| formula | space group | method | remark | result |
|---|---|---|---|---|
| Ge4MgNi7O16 | #166 | HSE06 | - | unit cell volume (hexagonal axes, 84 atoms) 836.6 Å³ |
| Br3LaNSm | #12 | r²SCAN+rVV10 | - | unit cell volume (Z = 4) 665.0 Å³ |
| Mn7Pd | #225 | MS-PBEl | doubtful | unit cell volume (Z = 4) 488.9 Å³ |
| cobalt diarsenide | #14 | PET-OMat-S (machine-learned potential) | - | unit cell volume (Z = 4) 188.0 Å³ |
| F4GeSr | #63 | r2SCAN | - | unit cell volume 379.4 Å³; number of formula units Z 4; volume per atom 15.81 Å³ |
| AuCIrY2 | #123 | rMS-RPBEl | - | unit cell volume 96.78 Å³; number of atoms in the cell 5 |
| MoPt3Si2 | #123 | LDA | - | unit cell volume (6 atoms) 84.28 Å³; volume per atom 14.05 Å³ |
| Co9Ge4H2 | Fmm2 | r2SCAN | - | unit cell volume (60 atoms) 646.2 Å³; volume per atom 10.77 Å³ |